First-principles data

FeRuO4 [P21/c] was studied in r2SCAN+U, where its heat capacity at 50 K and constant volume equals 10.2 J/(mol K), its heat capacity at 100 K and constant volume equals 38.4 J/(mol K), its heat capacity at 200 K and constant volume equals 85.8 J/(mol K), its heat capacity at 298 K and constant volume equals 111.6 J/(mol K), its heat capacity at 600 K and constant volume equals 138.0 J/(mol K) and its heat capacity at 1000 K and constant volume equals 145.2 J/(mol K). Within r²SCAN, ScMn6Ge6 [P6/mmm] is found to have a heat capacity at 50 K and constant volume of 57 J/(mol K), a heat capacity at 100 K and constant volume of 173 J/(mol K), a heat capacity at 200 K and constant volume of 270 J/(mol K), a heat capacity at 298 K and constant volume of 298 J/(mol K), a heat capacity at 600 K and constant volume of 317 J/(mol K) and a heat capacity at 1000 K and constant volume of 322 J/(mol K). Ba2Bi2O5 [P21/c] was studied in r²SCAN, where its heat capacity at 50 K and constant volume equals 69.3 J/(mol K), its heat capacity at 100 K and constant volume equals 123.3 J/(mol K), its heat capacity at 200 K and constant volume equals 175.5 J/(mol K), its heat capacity at 298 K and constant volume equals 197.1 J/(mol K), its heat capacity at 600 K and constant volume equals 216.9 J/(mol K) and its heat capacity at 1000 K and constant volume equals 221.4 J/(mol K). TiSn2O6 [P42/mnm] was studied in r²SCAN, where its heat capacity at 50 K and constant volume equals 17.1 J/(mol K), its heat capacity at 100 K and constant volume equals 58.5 J/(mol K), its heat capacity at 200 K and constant volume equals 127.8 J/(mol K), its heat capacity at 298 K and constant volume equals 166.5 J/(mol K), its heat capacity at 600 K and constant volume equals 206.1 J/(mol K) and its heat capacity at 1000 K and constant volume equals 217.8 J/(mol K).